Calculated properties

Task: estimate the rev-vdW-DF2 result for SbGaSe2Te (R3m).
Answer: conventional cell volume (hexagonal axes) 429.4 Å³, number of atoms in the cell 15 and volume per atom 28.62 Å³

Task: estimate the PET-MAD-S 1.6 (machine-learned potential) result for hexagonal Nb4TaP5 (P-6m2, no. 187).
Answer: unit cell volume 159.2 Å³ and number of formula units Z 1

Task: estimate the r2SCAN+rVV10 result for hexagonal graphite (C).
Answer: cell volume V (4 atoms) 34.77 Å³

Q: What does r2SCAN+rVV10 give for Ru2N (P63/mmc)?
A: The unit cell volume is 65.43 Å³, the number of formula units Z is 2 and the volume per atom is 10.91 Å³.

Task: estimate the r2SCAN+D3(BJ)-ATM result for cubic TiZrLaKO6 (F-43m, no. 216).
Answer: conventional cell volume 515.3 Å³, number of atoms in the cell 40 and volume per atom 12.88 Å³

Task: estimate the r²SCAN result for Ti4Sn2N3 (P-3m1).
Answer: unit cell volume (Z = 1) 125.6 Å³

Task: estimate the Stillinger-Weber (force field) result for monoclinic Zn3SSe2 (Cc, no. 9).
Answer: volume of the unit cell 525.0 Å³ and number of atoms in the cell 24

Q: What does r²SCAN give for LiZnTa4O12 (Cmmm)?
A: The unit-cell volume is 414.4 Å³, the number of atoms in the cell is 36 and the volume per atom is 11.51 Å³.

Task: estimate the PBEsol result for monoclinic AlInS2O (C2, no. 5).
Answer: unit-cell volume (20 atoms) 323.3 Å³ and volume per atom 16.16 Å³

Q: What does PET-MAD-S 1.6 (machine-learned potential) give for monoclinic InAu (P21/m, no. 11)?
A: The conventional cell volume (4 atoms) is 83.63 Å³.

Q: What does r²SCAN give for cubic InCu2Tb (Fm-3m, no. 225)?
A: The unit-cell volume (16 atoms) is 286.6 Å³ and the volume per atom is 17.91 Å³.

Task: estimate the HSE06 result for tetragonal PdTa (P4/nmm, no. 129).
Answer: cell volume (Z = 2) 65.38 Å³

Q: What does r2SCAN+U give for cubic Ru2Ti2Cu3O12 (Pn-3, no. 201)?
A: The volume of the conventional unit cell is 396.3 Å³, the number of formula units Z is 2 and the volume per atom is 10.43 Å³.

Task: estimate the LDA result for trigonal AlGaNAs (P3m1, no. 156).
Answer: unit cell volume (4 atoms) 64.33 Å³

Task: estimate the r²SCAN result for tetragonal Pt2Fe3 (I4/mmm, no. 139).
Answer: volume of the conventional unit cell 136.4 Å³ and number of atoms in the cell 10

Task: estimate the LDA result for cubic ZnTe.
Answer: volume of the unit cell 215.8 Å³ and number of formula units Z 4

Q: What does PBEsol give for rhombohedral Be4CdS2Se3 (R3m, no. 160)?
A: The conventional cell volume (hexagonal axes, Z = 3) is 531.1 Å³.

Task: estimate the PET-OMat-S (machine-learned potential) result for tetragonal ordered Hf0.125Zr0.875N (I4/mmm, no. 139).
Answer: cell volume (32 atoms) 386.4 Å³

Q: What does r2SCAN+SOC give for Cu3Sb (P63/mmc)?
A: The unit-cell volume is 116.6 Å³ and the number of formula units Z is 2.

Q: What does r2SCAN+D3(BJ)-ATM give for orthorhombic GaAuZr (Pnma, no. 62)?
A: The conventional cell volume (12 atoms) is 214.4 Å³.

Task: estimate the r2SCAN+D3(BJ)-ATM result for orthorhombic Mo3Nb2Ti (Cmm2, no. 35).
Answer: volume of the unit cell 196.5 Å³ and number of formula units Z 2

Task: estimate the HSE06 result for ZrMo2C (P63/mmc).
Answer: cell volume V 118.3 Å³ and number of formula units Z 2

Q: What does HSEsol give for orthorhombic In2Eu3P4 (Pnnm, no. 58)?
A: The cell volume is 451.4 Å³, the number of formula units Z is 2 and the volume per atom is 25.08 Å³.

Q: What does r2SCAN+D3(BJ) give for monoclinic SnHfS4 (C2/m, no. 12)?
A: The unit cell volume is 273.7 Å³ and the number of formula units Z is 2.

Q: What does r²SCAN give for tetragonal In4IrRh3 (P4/mmm, no. 123)?
A: The unit cell volume is 132.2 Å³, the number of formula units Z is 1 and the volume per atom is 16.52 Å³.

Task: estimate the r2SCAN+rVV10 result for tetragonal Cs2GeBr2Cl4 (I4/mmm, no. 139).
Answer: unit cell volume (18 atoms) 548.5 Å³ and volume per atom 30.47 Å³

Q: What does r²SCAN give for tetragonal Ni2LaP2 (I4/mmm, no. 139)?
A: The volume of the unit cell is 160.2 Å³, the number of formula units Z is 2 and the volume per atom is 16.02 Å³.

Q: What does r2SCAN+rVV10 give for monoclinic ordered LiInSe1.5S0.5 (C2, no. 5)?
A: The volume of the unit cell is 399.0 Å³ and the number of atoms in the cell is 16.

Task: estimate the PET-OMat-S (machine-learned potential) result for NaCN (Cc).
Answer: cell volume (Z = 4) 202.7 Å³

Task: estimate the r²SCAN result for cubic Ti7N8 (P-43m, no. 215).
Answer: unit cell volume (60 atoms) 600.6 Å³

Task: estimate the HSE06 result for CsNa7S20 (C2/c).
Answer: cell volume (112 atoms) 2884 Å³ and volume per atom 25.75 Å³

Task: estimate the r2SCAN+rVV10 result for triclinic C7H15ClN2O4 (P1, no. 1).
Answer: conventional cell volume 470.4 Å³ and number of atoms in the cell 58